First-principles data

At the r2SCAN+rVV10 level, CaEu₂AsBr₃ (space group P4/mmm, tetragonal) shows a Ca 3d partial density of states at the Fermi level per eV per Ca atom of 0.015, a Eu 5d partial density of states at the Fermi level per eV per Eu atom of 0.020, a Eu 4f partial density of states at the Fermi level per eV per Eu atom of 0.14, an As 4s partial density of states at the Fermi level per eV per As atom of 0.00, an As 4p partial density of states at the Fermi level per eV per As atom of 0.023 and a Br 4p partial density of states at the Fermi level per eV per Br atom of 0.002.
At the r²SCAN level, TiMnGaC (space group P3̄m1, trigonal) shows a Ti 3d partial density of states at the Fermi level per eV per Ti atom of 0.42, a Mn 3d partial density of states at the Fermi level per eV per Mn atom of 0.42, a Ga 4s partial density of states at the Fermi level per eV per Ga atom of 0.014, a Ga 4p partial density of states at the Fermi level per eV per Ga atom of 0.10 and a C 2p partial density of states at the Fermi level per eV per C atom of 0.028.
According to r2SCAN+rVV10, GeSb₄Te₄ (space group P3̄m1, trigonal) has a Ge 4s partial density of states at the Fermi level per eV per Ge atom of 0.00, a Ge 4p partial density of states at the Fermi level per eV per Ge atom of 0.070, a Sb 5s partial density of states at the Fermi level per eV per Sb atom of 0.001, a Sb 5p partial density of states at the Fermi level per eV per Sb atom of 0.035, a Te 5s partial density of states at the Fermi level per eV per Te atom of 0.002 and a Te 5p partial density of states at the Fermi level per eV per Te atom of 0.015.
At the r²SCAN level, ZrMnNi (space group Amm2, orthorhombic) shows a Zr 4d partial density of states at the Fermi level per eV per Zr atom of 0.74, a Mn 3d partial density of states at the Fermi level per eV per Mn atom of 0.36 and a Ni 3d partial density of states at the Fermi level per eV per Ni atom of 0.40.